DFT results

Mn2HfZr2S8 (C2/m, monoclinic)
functional: PET-OMat-S (machine-learned potential)
conventional cell volume (26 atoms): 563.7 Å³